* trigonal MoSSe [P3̄m1, #164]: PBE+rVV10L unit-cell volume 116.8 Å³, number of atoms in the cell 6, volume per atom 19.47 Å³